crystal  space group  theory  result
Mg2Au4ZnIn  R-3m  r²SCAN  magnesium electric field gradient (V_zz) 0.29 ×10²¹ V/m²; Mg quadrupolar asymmetry parameter η_Q 0.00; Mg quadrupolar coupling constant C_Q (absolute value) 1.42 MHz; highest ν_NQR(Mg) 0.425 MHz; zinc electric field gradient (V_zz) -1.06 ×10²¹ V/m²; Zn quadrupolar asymmetry parameter η_Q 0.00
ZrPd2Au6  C2/m, #12  r²SCAN  zirconium electric field gradient (V_zz) 2.38 ×10²¹ V/m²; Zr quadrupolar asymmetry parameter η_Q 0.67; Zr quadrupolar coupling constant C_Q (absolute value) 10.1 MHz; highest ν_NQR(Zr) 2.83 MHz; palladium electric field gradient (V_zz) -4.35 ×10²¹ V/m²; Pd quadrupolar asymmetry parameter η_Q 0.05